Computed values

Q: What does PBEsol on HSE06 bands with spin–orbit coupling give for ScAlN2 (P-4m2) (remark: doubtful)?
A: The component of the hole mobility tensor normal to the strained plane at 300 K is 94.00 cm² V⁻¹ s⁻¹.